{"formula": "AlAs2Ga3Sb2", "sg": "Pmm2", "case": "-0.8% biaxial strain in the (100) plane", "xc": "MACE-MPA-0+D3(BJ) (machine-learned potential)", "energy relative to the unstrained cell [meV/atom]": 1.218, "mean in-plane stress, positive in tension [GPa]": -0.961}
{"formula": "Cu2S2SiTe2Zn", "sg": "C2", "case": "+1.5% biaxial strain in the (001) plane, other dimensions held", "xc": "r2SCAN+D4+SOC", "energy relative to the unstrained cell [meV/atom]": 4.821, "mean in-plane stress, positive in tension [GPa]": 2.303}
{"formula": "AgPtCu2 intermetallic", "sg": "P2/c", "case": "+2% biaxial strain in the (001) plane, other dimensions held", "xc": "EAM (force field)", "energy relative to the unstrained cell [meV/atom]": 9.331, "mean in-plane stress, positive in tension [GPa]": 5.135}
{"formula": "Sn3Ge3Se5Te", "sg": "P4mm", "case": "+0.8% biaxial strain in the (001) plane", "xc": "GGA-PBEsol", "energy relative to the unstrained cell [meV/atom]": 1.386, "mean in-plane stress, positive in tension [GPa]": 1.226}
{"formula": "orthorhombic Cu3Ge", "case": "-0.75% biaxial strain in the (001) plane", "xc": "PET-OMat-S (machine-learned potential)", "energy relative to the unstrained cell [meV/atom]": 0.761, "mean in-plane stress, positive in tension [GPa]": -1.294}
{"formula": "Ag3Cu5", "sg": "P2/m", "case": "+3% biaxial strain in the (001) plane", "xc": "GGA-PBEsol", "energy relative to the unstrained cell [meV/atom]": 7.252, "mean in-plane stress, positive in tension [GPa]": 2.210}
{"formula": "Fe2GaV intermetallic", "sg": "Fm-3m", "case": "-1.5% biaxial strain in the (001) plane", "xc": "PET-MAD-S 1.6 (machine-learned potential)", "energy relative to the unstrained cell [meV/atom]": 7.832, "mean in-plane stress, positive in tension [GPa]": -7.480}
{"formula": "rubidium gold copper selenide Rb2AuCuSe2", "sg": "C2/m", "case": "+2% uniaxial strain along [100]", "xc": "GGA-PBEsol", "energy relative to the unstrained cell [meV/atom]": 1.091, "uniaxial stress, positive in tension [GPa]": 0.513}
{"formula": "C4NTi5", "sg": "Immm", "case": "+2.25% biaxial strain in the (010) plane", "xc": "MACE-MPA-0 (machine-learned potential)", "energy relative to the unstrained cell [meV/atom]": 19.65, "mean in-plane stress, positive in tension [GPa]": 13.12}
{"formula": "Mg2Se3Sn2Te", "sg": "Cm", "case": "-3% biaxial strain in the (100) plane, other dimensions held", "xc": "PET-OMat-S (machine-learned potential)", "energy relative to the unstrained cell [meV/atom]": 13.41, "mean in-plane stress, positive in tension [GPa]": -2.981}
{"formula": "Bi2O2Se", "sg": "I4/mmm", "case": "+1.5% uniaxial strain along [100], other dimensions held", "xc": "GGA-PBEsol", "energy relative to the unstrained cell [meV/atom]": 2.046, "uniaxial stress, positive in tension [GPa]": 2.379}
{"formula": "Ge7Si", "sg": "P-4m2", "case": "+3% uniaxial strain along [001], other dimensions held", "xc": "r2SCAN meta-GGA", "energy relative to the unstrained cell [meV/atom]": 7.610, "uniaxial stress, positive in tension [GPa]": 3.932}
{"formula": "AuLaSSrTe2", "sg": "Cmcm", "case": "-1.6% biaxial strain in the (001) plane", "xc": "PET-OMat-S (machine-learned potential)", "energy relative to the unstrained cell [meV/atom]": 4.055, "mean in-plane stress, positive in tension [GPa]": -1.408}
{"formula": "Hg4Se2Te3Zn", "sg": "I-4m2", "case": "-1% biaxial strain in the (001) plane", "xc": "GGA-PBEsol", "energy relative to the unstrained cell [meV/atom]": 0.890, "mean in-plane stress, positive in tension [GPa]": -0.450}
{"formula": "BiIn2Ni4SbTi4", "sg": "I-4", "case": "-1.5% biaxial strain in the (001) plane", "xc": "CHGNet 0.3.0 (machine-learned potential)", "energy relative to the unstrained cell [meV/atom]": 5.213, "mean in-plane stress, positive in tension [GPa]": -3.124}
{"formula": "YSc2InN4", "sg": "Pmmm", "case": "+1.5% biaxial strain in the (010) plane", "xc": "r2SCAN meta-GGA", "energy relative to the unstrained cell [meV/atom]": 6.107, "mean in-plane stress, positive in tension [GPa]": 5.295}
{"formula": "barium magnesium cadmium germanide Ba2MgCd3Ge4", "sg": "C222", "case": "-0.5% biaxial strain in the (001) plane", "xc": "r2SCAN meta-GGA", "energy relative to the unstrained cell [meV/atom]": 0.298, "mean in-plane stress, positive in tension [GPa]": -0.454}
{"formula": "calcium cadmium aluminum oxide CaCdAl8O14", "sg": "C2", "case": "+0.75% uniaxial strain along [010]", "xc": "GGA-PBEsol", "energy relative to the unstrained cell [meV/atom]": 0.309, "uniaxial stress, positive in tension [GPa]": 1.110}
{"formula": "Mo2ReSSe5", "sg": "Cm", "case": "-2.4% biaxial strain in the (001) plane", "xc": "rVV10", "remark": "doubtful: two programs disagree under rVV10", "energy relative to the unstrained cell [meV/atom]": 10.90}
{"formula": "GaAl2BN4", "sg": "I-4", "case": "-1% biaxial strain in the (001) plane", "xc": "AM05", "energy relative to the unstrained cell [meV/atom]": 2.183, "mean in-plane stress, positive in tension [GPa]": -3.524}
{"formula": "NbCoMo4 intermetallic", "sg": "Cmm2", "case": "+2.4% biaxial strain in the (001) plane", "xc": "PET-MAD-S 1.6 (machine-learned potential)", "energy relative to the unstrained cell [meV/atom]": 16.44, "mean in-plane stress, positive in tension [GPa]": 7.050}
{"formula": "scheelite-type O4ScV", "sg": "I4_1/a", "case": "-1.5% biaxial strain in the (001) plane", "xc": "r2SCAN meta-GGA", "energy relative to the unstrained cell [meV/atom]": 5.425, "mean in-plane stress, positive in tension [GPa]": -5.674}
{"formula": "B3P2Sb", "sg": "P3m1", "case": "+0.75% biaxial strain in the (0001) plane", "xc": "PET-OMat-S (machine-learned potential)", "energy relative to the unstrained cell [meV/atom]": 1.539, "mean in-plane stress, positive in tension [GPa]": 2.338}
{"formula": "Nb2FePtSn2 intermetallic", "sg": "I-42d", "case": "-1.5% biaxial strain in the (100) plane", "xc": "PET-OMat-S (machine-learned potential)", "energy relative to the unstrained cell [meV/atom]": 7.463, "mean in-plane stress, positive in tension [GPa]": -4.172}
{"formula": "indium aluminum nitride In2AlN3", "sg": "P3m1", "case": "-0.5% uniaxial strain along [0001]", "xc": "AM05", "energy relative to the unstrained cell [meV/atom]": 0.312, "uniaxial stress, positive in tension [GPa]": -1.334}
{"formula": "hafnium tin sulfide HfSnS4", "sg": "P3m1", "case": "+4.5% uniaxial strain along [1-100]", "xc": "rVV10", "energy relative to the unstrained cell [meV/atom]": 16.04, "uniaxial stress, positive in tension [GPa]": 4.785}
{"formula": "CePt4In intermetallic", "sg": "F-43m", "case": "-1% biaxial strain in the (001) plane", "xc": "PET-OMat-S (machine-learned potential)", "energy relative to the unstrained cell [meV/atom]": 2.371, "mean in-plane stress, positive in tension [GPa]": -2.054}
{"formula": "Ag6GeO8S", "sg": "I4_1/amd", "case": "+3% shear strain between [100] and [001]", "xc": "SCAN+rVV10", "energy relative to the unstrained cell [meV/atom]": 1.035, "shear stress [GPa]": 0.903}
{"formula": "antifluorite CMg2", "case": "+2% uniaxial strain along [111]", "xc": "r2SCAN meta-GGA", "energy relative to the unstrained cell [meV/atom]": 2.362, "uniaxial stress, positive in tension [GPa]": 2.792}
{"formula": "beryllium zinc sulfide BeZn4S5", "sg": "I-4m2", "case": "+2.4% biaxial strain in the (001) plane", "xc": "GGA-PBEsol", "energy relative to the unstrained cell [meV/atom]": 6.449, "mean in-plane stress, positive in tension [GPa]": 2.321}
{"formula": "InSbS3", "sg": "C2/m", "case": "+1% biaxial strain in the (100) plane", "xc": "r2SCAN+D3(BJ)", "energy relative to the unstrained cell [meV/atom]": 1.632, "mean in-plane stress, positive in tension [GPa]": 1.061}
{"formula": "low-pressure BMg3N3", "case": "+0.8% biaxial strain in the (10-10) plane", "xc": "GGA-PBEsol", "energy relative to the unstrained cell [meV/atom]": 0.887, "mean in-plane stress, positive in tension [GPa]": 1.429}